With r2SCAN+rVV10, we obtain for antimony-121 Mössbauer spectra of tetragonal F1 Sb3 Sr5 (I4/mcm) an average isomer shift relative to InSb of 1.41 mm/s. Calculations on tetragonal yttrium nickel borocarbide (I4/mmm) with vdW-DF-cx yield a volume of 10.7 Å³ per atom. With HSE06 + spin-orbit coupling, we obtain for rhombohedral In1 P1 S1 Zn1 (R3m) an intrinsic S<sub>aa</sub>(900 K) of -320 μV/K and an intrinsic S<sub>cc</sub>(900 K) of -924 μV/K. With the study of adsorption in HSE06 (starting from r2SCAN's structures), we obtain for the (130) surface of Hf4GaN2 (Cmcm) a ΔE_H* (HSE06) of -1.43 eV.